First-principles data

GdMgNi4 (space group F-43m)
functional: r²SCAN
DOS at the Fermi level: 0.51 per eV per atom